PET-MAD-S 1.6+D3(BJ) (machine-learned potential) predicts that MgHg3Se2Te2 [Cmm2, no. 35] has a volume of the conventional unit cell of 500.6 Å³ and a number of formula units Z of 2.
EAM (force field) predicts that hcp silver has a unit cell volume of 34.00 Å³ and a number of atoms in the cell of 2.
PET-OMAD-S (machine-learned potential) predicts that Si [Pm-3m] has a cell volume (1 atom) of 15.82 Å³.
r2SCAN predicts that LiZrGe [P4/nmm] has a unit cell volume (Z = 2) of 105.5 Å³.
r2SCAN predicts that IrPd5 [C2/m, no. 12] has a unit-cell volume of 177.6 Å³ and a number of atoms in the cell of 12.
PBEsol predicts that AuCu3-type YbPd3 has a cell volume V of 65.92 Å³ and a number of atoms in the cell of 4.
PBEsol predicts that BaYNO [P4/mmm, no. 123] has a cell volume (Z = 1) of 71.07 Å³.
r2SCAN gives Hf5NbRu6 [Immm, no. 71] a cell volume V (Z = 2) of 399.5 Å³.
vdW-DF3-opt2 gives SbH4I [P4/nmm, no. 129] a conventional cell volume of 202.3 Å³ and a number of atoms in the cell of 12.
OFR2 gives TaNbCr4 [F-43m, no. 216] a volume of the unit cell of 322.4 Å³ and a number of formula units Z of 4.
r2SCAN gives PuMg2As2 [P-3m1, no. 164] a volume of the conventional unit cell of 115.8 Å³ and a number of formula units Z of 1.
r2SCAN gives Li3Ga2 [R-3m] a volume of the unit cell (hexagonal axes) of 223.5 Å³ and a number of formula units Z of 3.
r²SCAN+SOC predicts that ZnSnBi2 [I-42d] has a conventional cell volume (Z = 4) of 561.1 Å³.
EAM (force field) gives L12 Cu3Ag [Pm-3m, no. 221] a cell volume (4 atoms) of 53.08 Å³.
rigid-ion Morse (force field) predicts that calcium titanate [P4mm, no. 99] (remark: doubtful) has a volume of the conventional unit cell (5 atoms) of 56.98 Å³.
HSE06 gives HfMoPt4 [Pmmm] a volume of the unit cell of 94.73 Å³, a number of atoms in the cell of 6 and a volume per atom of 15.79 Å³.